r²SCAN predicts that ScSbSe [P4/nmm] has a magnetic moment per formula unit of 0.00 μB. PBE predicts that FeNi intermetallic [R-3m] has a net moment of 3.23 μB/formula unit.